Calculated properties

When monoclinic Y2NiGa in P2_1/m is calculated with r²SCAN, the DOS at E_F is 0.68 per eV per atom.
When tetragonal La2Co4AlGe3 in P-4m2 is calculated with r²SCAN, the DOS at E_F is 0.66 per eV per atom.
We ran r²SCAN+rVV10 on orthorhombic BaAg2AsSe4 in I222 and found that its DOS at E_F is 0.51 per eV per atom.
When cubic γ-brass Cr5Al8 is calculated with r²SCAN, the DOS at E_F is 0.34 per eV per atom.